DFT results

| Formula | Space group | Case | Functional | Energy relative to the unstrained structure [meV per atom] | Half-trace of the in-plane stress tensor (compression negative) [GPa] |
|---|---|---|---|---|---|
| PdTe5 | C2/m | -1% biaxial strain in the (001) plane | PET-OMat-S (machine-learned potential) | 0.795 | -0.453 |